[PBEsol] GeSi7 in P3m1: entropy at 298.15 K = 170.72 J/(mol K)
[a learned potential, harmonic, on a structure that the potential relaxed and DFT didn't] LiBF₄ in #74: ω_upper/ω_lower of the lowest phonon gap (MLIP, 1 if none) = 1.19, zero-point vibrational energy (ZPVE) from a machine-learning interatomic potential = 85.0 meV per atom, MLIP vibrational entropy S_vib at 298 K = 111.6 J/(mol K)
[PBEsol, harmonic] Li₃NbO₄ in #186: edge ratio ν_high/ν_low of the lowest-frequency vibrational band gap calculated with PBEsol (1 if no gap opens) = 1.13, ZPE (PBEsol) = 73.9 meV per atom, harmonic lattice entropy at 298 K from PBEsol phonons = 133.6 J/(mol K)
[PBEsol, harmonic] SrAgP in #194, element: Sr: edge ratio ν_high/ν_low of the lowest-frequency vibrational band gap calculated with PBEsol (1 if no gap opens) = 1.2, ZPE (PBEsol) = 26.8 meV per atom, harmonic lattice entropy at 298 K from PBEsol phonons = 113.7 J/(mol K), constant-volume heat capacity at 298 K (PBEsol, harmonic approximation) = 71.1 J/(mol K), average Sr vibrational frequency (PBEsol) = 111 1/cm, DFT-PBEsol per-axis ⟨u²⟩^(1/2) of Sr at T = 298 K = 0.097 angstrom
[a learned potential, quasi-harmonic to first order, at constant pressure, on a structure that the potential relaxed and DFT didn't] YCd₂ in #191: constant-pressure heat capacity at 300 K from a machine-learning potential = 74.7 J/(mol K)
[r²SCAN, harmonic] SmAlO3 in Pnma: first phonon band gap edge ratio from r2SCAN (upper/lower, 1 when there is no gap) = 1.11, ZPVE (r²SCAN) = 73.0 meV per atom, r²SCAN-calculated S_vib at 298 K = 85.0 J/(mol K)
[PET-OMAD-S (machine-learned potential)] ScAu2In in Fm-3m: lowest zone-center optical phonon frequency (negative if imaginary) = 72.64 1/cm, mean linear thermal expansivity at 300 K = 16.52 10⁻⁶/K, macroscopic Grüneisen parameter at 300 K = 2.528, Cp (300 K) = 100.68 J/(mol K), entropy at 298.15 K = 186.80 J/(mol K)
[PBEsol] CaPb in P4/mmm: mean linear thermal expansivity at 300 K = 24.22 10⁻⁶/K, macroscopic Grüneisen parameter at 300 K = 1.903, Cp (300 K) = 51.34 J/(mol K), entropy at 298.15 K = 94.50 J/(mol K) [experiment: standard entropy = 80.8 J/(mol K) (298 K)]